First-principles data

## Bi2MgCaBa (space group #36)
HSE06 + SOC results
undoped thermopower S at 300 K with relaxation time inversely proportional to the DOS: 174 μV K⁻¹
undoped thermopower S at 600 K with relaxation time inversely proportional to the DOS: 78 μV K⁻¹
undoped thermopower S at 900 K with relaxation time inversely proportional to the DOS: 40 μV K⁻¹

## gray arsenic
r2SCAN + SOC results
remark: The undoped crystal's own electrons and holes change the coefficient by 10 μV/K or more up to 10²⁰ per cm³ at 300 K, up to 10²¹ at 600 K and up to 10²¹ at 900 K, and the second set's often at heavier doping and lower temperature too. Those values hang on the overlap, and on giving electrons and holes the same relaxation time. r2SCAN can close a real gap. HSE06 gives these bands no gap
undoped thermopower S at 300 K with relaxation time inversely proportional to the DOS: 5 μV K⁻¹
undoped thermopower S at 600 K with relaxation time inversely proportional to the DOS: 10 μV K⁻¹
undoped thermopower S at 900 K with relaxation time inversely proportional to the DOS: 14 μV K⁻¹

## TiAg2BaS4 (space group #23)
HSE06 + SOC results
undoped thermopower S at 900 K with relaxation time inversely proportional to the DOS: 714 μV K⁻¹

## CdTl2GeTe4 (space group #121)
r2SCAN + SOC results
remark: The undoped crystal's own electrons and holes change the coefficient by 10 μV/K or more up to 10¹⁹ per cm³ at 600 K and up to 10¹⁹ at 900 K, and the second set's often at heavier doping and lower temperature too. Those values, of which some even have their sign reversed, hang on the gap, and on giving electrons and holes the same relaxation time. r2SCAN usually makes a gap too narrow. HSE06 gives these bands a gap of 0.59 eV
undoped thermopower S at 300 K with relaxation time inversely proportional to the DOS: -54 μV K⁻¹
undoped thermopower S at 600 K with relaxation time inversely proportional to the DOS: 38 μV K⁻¹
undoped thermopower S at 900 K with relaxation time inversely proportional to the DOS: 35 μV K⁻¹

## ScPSe2S2 (space group #2)
r2SCAN + SOC results
undoped thermopower S at 900 K with relaxation time inversely proportional to the DOS: -805 μV K⁻¹

## D022 TaAl3 (space group I4/mmm)
r2SCAN + SOC results
remark: The undoped crystal's own electrons and holes change the coefficient by 10 μV/K or more up to 10²¹ per cm³ at 300 K, up to 10²¹ at 600 K and up to 10²¹ at 900 K, and the second set's often at heavier doping and lower temperature too. Those values, of which some even have their sign reversed, hang on the overlap, and on giving electrons and holes the same relaxation time. HSE06 gives these bands no gap
undoped thermopower S at 300 K with relaxation time inversely proportional to the DOS: -73 μV K⁻¹
undoped thermopower S at 600 K with relaxation time inversely proportional to the DOS: -76 μV K⁻¹
undoped thermopower S at 900 K with relaxation time inversely proportional to the DOS: -67 μV K⁻¹

## PtAgF5 (space group #15)
r2SCAN + SOC results
remark: The undoped crystal's own electrons and holes change the coefficient by 10 μV/K or more up to 10²⁰ per cm³ at 600 K and up to 10²¹ at 900 K, and the second set's often at heavier doping and lower temperature too. Those values, of which some even have their sign reversed, hang on the gap, and on giving electrons and holes the same relaxation time. r2SCAN usually makes a gap too narrow. HSE06 gives these bands a gap of 1.82 eV; The holes are so heavy that they may hop rather than move in bands, which the calculation assumes
undoped thermopower S at 300 K with relaxation time inversely proportional to the DOS: -643 μV K⁻¹
undoped thermopower S at 600 K with relaxation time inversely proportional to the DOS: -547 μV K⁻¹
undoped thermopower S at 900 K with relaxation time inversely proportional to the DOS: -441 μV K⁻¹

## Ag2Y2Te3Se (space group #8)
HSE06 + SOC results
undoped thermopower S at 600 K with relaxation time inversely proportional to the DOS: 766 μV K⁻¹
undoped thermopower S at 900 K with relaxation time inversely proportional to the DOS: 481 μV K⁻¹

## ZnCaSbF (space group #129)
r2SCAN + SOC results
remark: The undoped crystal's own electrons and holes change the coefficient by 10 μV/K or more up to 10¹⁹ per cm³ at 600 K and up to 10¹⁹ at 900 K, and the second set's often at heavier doping and lower temperature too. Those values, of which some even have their sign reversed, hang on the gap, and on giving electrons and holes the same relaxation time. r2SCAN usually makes a gap too narrow. HSE06 gives these bands a gap of 0.76 eV
undoped thermopower S at 300 K with relaxation time inversely proportional to the DOS: -526 μV K⁻¹
undoped thermopower S at 600 K with relaxation time inversely proportional to the DOS: -326 μV K⁻¹
undoped thermopower S at 900 K with relaxation time inversely proportional to the DOS: -246 μV K⁻¹

## palladous bromide (space group #15)
HSE06 + SOC results
undoped thermopower S at 900 K with relaxation time inversely proportional to the DOS: -652 μV K⁻¹

## In8As7P (space group F-43m)
r2SCAN + SOC results
remark: The undoped crystal's own electrons and holes change the coefficient by 10 μV/K or more up to 10¹⁸ per cm³ at 300 K, up to 10¹⁹ at 600 K and up to 10¹⁹ at 900 K, and the second set's often at heavier doping and lower temperature too. Those values, of which some even have their sign reversed, hang on the gap, and on giving electrons and holes the same relaxation time. r2SCAN usually makes a gap too narrow. HSE06 gives these bands a gap of 0.47 eV
undoped thermopower S at 300 K with relaxation time inversely proportional to the DOS: -191 μV K⁻¹
undoped thermopower S at 600 K with relaxation time inversely proportional to the DOS: -86 μV K⁻¹
undoped thermopower S at 900 K with relaxation time inversely proportional to the DOS: -60 μV K⁻¹

## IrBiCa2O8 (space group #65)
r2SCAN + SOC results
remark: The undoped crystal's own electrons and holes change the coefficient by 10 μV/K or more up to 10¹⁹ per cm³ at 600 K and up to 10²⁰ at 900 K, and the second set's often at heavier doping and lower temperature too. Those values hang on the gap, and on giving electrons and holes the same relaxation time. r2SCAN usually makes a gap too narrow. HSE06 gives these bands a gap of 1.25 eV
undoped thermopower S at 300 K with relaxation time inversely proportional to the DOS: 343 μV K⁻¹
undoped thermopower S at 600 K with relaxation time inversely proportional to the DOS: 354 μV K⁻¹
undoped thermopower S at 900 K with relaxation time inversely proportional to the DOS: 271 μV K⁻¹